Simulation summary

| compound | symmetry | method | remark | result |
|---|---|---|---|---|
| Pt₅S | C2/m, No. 12 | HISS | - | unit cell volume (12 atoms) 183.8 Å³ |
| WCr2Si6 | C222 | r²SCAN | - | unit cell volume 220.7 Å³; number of atoms in the cell 18 |
| ZrLaF₇ | Pmmn, No. 59 | r²SCAN+rVV10 | - | unit cell volume (Z = 2) 254.2 Å³ |
| Ag₂SrTeSe₄ | Imma, No. 74 | r²SCAN+rVV10 | - | unit cell volume 786.9 Å³; number of formula units Z 4 |
| tetragonal AlPt₃ | P4/mbm, No. 127 | MEAM (force field) | doubtful | unit cell volume 231.7 Å³; number of atoms in the cell 16 |
| γ-AlTi | - | EAM (force field) | - | unit cell volume (Z = 1) 34.78 Å³; volume per atom 17.39 Å³ |
| AuTbGe | P6₃mc, No. 186 | r²SCAN | - | unit cell volume 125.7 Å³; number of formula units Z 2 |
| CdHgSeTe | Pmn2₁, No. 31 | GGA-PBEsol | - | unit cell volume 250.6 Å³; number of formula units Z 2 |